Task: estimate the PBEsol result for Al2AsSb (space group C222, orthorhombic).
Answer: unit cell volume 619.6 Å³ and number of formula units Z 6

Task: estimate the r2SCAN+D3(BJ) result for BaAuO2 (space group P63/mmc, hexagonal).
Answer: unit cell volume 183.6 Å³ and number of formula units Z 2